Calculations on HfTi₂BaO₆ (R32, rhombohedral) with PBEsol yield a ρ_calc of 7.045 g cm⁻³, a mean nearest-neighbor separation of 2.023 Å, a unit cell dimension a of 5.582 Å, a cell parameter along the c axis of 13.30 Å and a mean bond length between the Ti site and its 6 nearest neighbours of 2.038 Å.

With r2SCAN, we obtain for NiSr₆I₁₀ (P-1, triclinic) a ρ_calc of 3.95 g cm⁻³, an energy relative to competing phases of 153 meV/atom and a cohesive energy of 3.23 eV per atom.

With r²SCAN+rVV10, we obtain for Ru₂KP₂ (I4/mmm, tetragonal) a ρ_calc of 5.12 g cm⁻³, an energy relative to competing phases of -68 meV/atom, a cohesive energy of 4.99 eV per atom and a density of states at the Fermi level of 0.43 per eV per atom.

With r2SCAN, we obtain for TlMgY (P-62m, hexagonal) a ρ_calc of 6.94 g cm⁻³, a cohesive energy of 3.09 eV per atom and a density of states at the Fermi level of 0.10 per eV per atom.

Calculations on TcLi₂Cl₆ (C2, monoclinic) with r2SCAN yield a ρ_calc of 2.66 g cm⁻³ and a cohesive energy of 3.39 eV per atom.

With r²SCAN+rVV10, we obtain for Ba3V2O5I2 (I4/mmm) a ρ_calc of 5.85 g cm⁻³, an energy relative to competing phases of 86 meV/atom and a cohesive energy of 5.45 eV per atom.

With PBE, we obtain for PdMnAs (F-43m, cubic) a ρ_calc of 7.31 g cm⁻³, an energy relative to competing phases of 122 meV/atom, a cohesive energy of 3.70 eV per atom and a density of states at the Fermi level of 0.29 per eV per atom.

With r2SCAN, we obtain for ordered Sr₀.₅Ca₀.₅F₂ (I4₁/amd, tetragonal) a ρ_calc of 3.82 g cm⁻³, an energy relative to competing phases of 14 meV/atom and a cohesive energy of 5.46 eV per atom.

With r2SCAN, we obtain for PtCs₂As₂ (Pnma, orthorhombic) a ρ_calc of 5.64 g cm⁻³, an energy relative to competing phases of -29 meV/atom and a cohesive energy of 3.21 eV per atom.

Calculations on Ti₂NiTe₄ (C2/m, monoclinic) with r²SCAN+rVV10 yield a ρ_calc of 6.92 g cm⁻³, a cohesive energy of 4.20 eV per atom and a density of states at the Fermi level of 0.44 per eV per atom.

Calculations on Pb₄Pd₃Cs₂ (R-3m, rhombohedral) with r2SCAN yield a ρ_calc of 7.50 g cm⁻³, an energy relative to competing phases of 184 meV/atom, a cohesive energy of 2.93 eV per atom and a density of states at the Fermi level of 0.87 per eV per atom.

With r2SCAN, we obtain for Ca₂RuC₄N₄ (P-1, triclinic) a ρ_calc of 2.63 g cm⁻³, an energy relative to competing phases of 289 meV/atom, a cohesive energy of 5.92 eV per atom and a density of states at the Fermi level of 0.06 per eV per atom.

With r²SCAN+D4, we obtain for LiBC₂O₆ (C2, monoclinic) a ρ_calc of 2.54 g cm⁻³ and an energy relative to competing phases of 69 meV/atom.

With PBEsol, we obtain for cubic Laves phase Zn₂Hf a ρ_calc of 10.86 g cm⁻³ and a density of states at the Fermi level of 0.84 per eV per atom.

With r²SCAN+rVV10, we obtain for YHTe (P-6m2) a ρ_calc of 6.22 g cm⁻³, an energy relative to competing phases of -107 meV/atom and a cohesive energy of 4.43 eV per atom.

Calculations on europium orthoniobate (P2/c, monoclinic) with r2SCAN yield a ρ_calc of 6.74 g cm⁻³, an energy relative to competing phases of -86 meV/atom and a cohesive energy of 6.48 eV per atom.